With r2SCAN+U, we obtain for infinite-layer barium cuprate a cell volume per atom of 15.1 Å^3/atom.

Calculations on LaSb₅O₁₂(101̄4) grown on NaBr(110) with r2SCAN+rVV10 yield a work per unit area to separate the interface into two free surfaces of 0.601 J m-2 and a shortest nearest-neighbour distance across the interface of 2.23 Å.

With DFT (r2SCAN), we obtain for Hf2AlGe4 [P-4m2] an imaginary part of the interband dielectric function at 0.5 eV of 29, an imaginary part of the interband dielectric function at 0.75 eV of 33, an imaginary part of the interband dielectric function at 1 eV of 48, an imaginary part of the interband dielectric function at 1.25 eV of 36, an imaginary part of the interband dielectric function at 1.5 eV of 29 and an imaginary part of the interband dielectric function at 2 eV of 26.

Calculations on Y4PtTe2S [P2/m] with r2SCAN+rVV10 yield a λ_dip (reflectance) of 600 nm and a reflectance at the dip of 24 %.